Computed values

According to DFT-r2SCAN, tetragonal Rh5IrZn4 in P4/mmm has a ρλ figure of merit along the worst transport axis of 31.4 ×10⁻¹⁶ Ω m².